{"compound": "TiNbSn4", "space_group": "I4/mcm, #140", "method": "r²SCAN", "11 component of the elastic stiffness tensor in Voigt notation [GPa]": 141, "12 component of the elastic stiffness tensor in Voigt notation [GPa]": 56.3, "13 component of the elastic stiffness tensor in Voigt notation [GPa]": 74.3, "33 component of the elastic stiffness tensor in Voigt notation [GPa]": 161, "44 component of the elastic stiffness tensor in Voigt notation [GPa]": 40.4, "66 component of the elastic stiffness tensor in Voigt notation [GPa]": 60.1}
{"compound": "Zn3ScGaO6", "space_group": "R3m", "method": "r²SCAN", "11 component of the elastic stiffness tensor in Voigt notation [GPa]": 258, "12 component of the elastic stiffness tensor in Voigt notation [GPa]": 141, "13 component of the elastic stiffness tensor in Voigt notation [GPa]": 117, "33 component of the elastic stiffness tensor in Voigt notation [GPa]": 275, "44 component of the elastic stiffness tensor in Voigt notation [GPa]": 49.0, "14 component of the elastic stiffness tensor in Voigt notation [GPa]": -4.1}
{"compound": "La3ZrAs4", "space_group": "Cmmm, #65", "method": "r2SCAN+rVV10", "44 component of the elastic stiffness tensor in Voigt notation [GPa]": 35.6, "55 component of the elastic stiffness tensor in Voigt notation [GPa]": 85.2, "66 component of the elastic stiffness tensor in Voigt notation [GPa]": 36.5}
{"compound": "Ca2CoSi2", "space_group": "C2/m", "method": "r²SCAN", "11 component of the elastic stiffness tensor in Voigt notation [GPa]": 78.4, "12 component of the elastic stiffness tensor in Voigt notation [GPa]": 42.5, "13 component of the elastic stiffness tensor in Voigt notation [GPa]": 32.3, "22 component of the elastic stiffness tensor in Voigt notation [GPa]": 135, "23 component of the elastic stiffness tensor in Voigt notation [GPa]": 20.5, "33 component of the elastic stiffness tensor in Voigt notation [GPa]": 143}
{"compound": "NbPt2Zn", "space_group": "P4/mmm, #123", "method": "r²SCAN", "11 component of the elastic stiffness tensor in Voigt notation [GPa]": 384, "12 component of the elastic stiffness tensor in Voigt notation [GPa]": 103, "13 component of the elastic stiffness tensor in Voigt notation [GPa]": 172, "33 component of the elastic stiffness tensor in Voigt notation [GPa]": 294, "44 component of the elastic stiffness tensor in Voigt notation [GPa]": 119, "66 component of the elastic stiffness tensor in Voigt notation [GPa]": 72.1}
{"compound": "C11H10Cu2I2N2S", "space_group": "P-1", "method": "r2SCAN+rVV10", "44 component of the elastic stiffness tensor in Voigt notation [GPa]": 5.8, "55 component of the elastic stiffness tensor in Voigt notation [GPa]": 9.3, "66 component of the elastic stiffness tensor in Voigt notation [GPa]": 6.3, "14 component of the elastic stiffness tensor in Voigt notation [GPa]": 2.9, "15 component of the elastic stiffness tensor in Voigt notation [GPa]": 16.9, "16 component of the elastic stiffness tensor in Voigt notation [GPa]": 4.4}
{"compound": "Lu2Mo3O12", "space_group": "Pbcn", "method": "r²SCAN", "44 component of the elastic stiffness tensor in Voigt notation [GPa]": 28.7, "55 component of the elastic stiffness tensor in Voigt notation [GPa]": 13.4, "66 component of the elastic stiffness tensor in Voigt notation [GPa]": 13.3}
{"compound": "GdPdSb", "space_group": "P63mc", "method": "r²SCAN", "11 component of the elastic stiffness tensor in Voigt notation [GPa]": 158, "12 component of the elastic stiffness tensor in Voigt notation [GPa]": 88.1, "13 component of the elastic stiffness tensor in Voigt notation [GPa]": 57.4, "33 component of the elastic stiffness tensor in Voigt notation [GPa]": 121, "44 component of the elastic stiffness tensor in Voigt notation [GPa]": 54.2}
{"compound": "Hg2ZnS3", "space_group": "Cmc2_1, #36", "method": "r²SCAN", "44 component of the elastic stiffness tensor in Voigt notation [GPa]": 17.1, "55 component of the elastic stiffness tensor in Voigt notation [GPa]": 16.6, "66 component of the elastic stiffness tensor in Voigt notation [GPa]": 18.9}
{"compound": "LaMgB5O10", "space_group": "P2_1/c, #14", "method": "r²SCAN", "44 component of the elastic stiffness tensor in Voigt notation [GPa]": 99.1, "55 component of the elastic stiffness tensor in Voigt notation [GPa]": 84.6, "66 component of the elastic stiffness tensor in Voigt notation [GPa]": 99.2, "15 component of the elastic stiffness tensor in Voigt notation [GPa]": 41.7, "25 component of the elastic stiffness tensor in Voigt notation [GPa]": 5.6, "35 component of the elastic stiffness tensor in Voigt notation [GPa]": 3.7}
{"compound": "SrRu2Ga3", "space_group": "Cmcm", "method": "r²SCAN", "44 component of the elastic stiffness tensor in Voigt notation [GPa]": 74.1, "55 component of the elastic stiffness tensor in Voigt notation [GPa]": 25.8, "66 component of the elastic stiffness tensor in Voigt notation [GPa]": 33.9}
{"compound": "MgHgSn2P4", "space_group": "I-4, #82", "method": "r2SCAN+rVV10 and r2SCAN", "11 component of the elastic stiffness tensor in Voigt notation [GPa]": 92.2, "12 component of the elastic stiffness tensor in Voigt notation [GPa]": 53.9, "13 component of the elastic stiffness tensor in Voigt notation [GPa]": 54.3, "33 component of the elastic stiffness tensor in Voigt notation [GPa]": 90.6, "44 component of the elastic stiffness tensor in Voigt notation [GPa]": 41.2, "66 component of the elastic stiffness tensor in Voigt notation [GPa]": 41.0}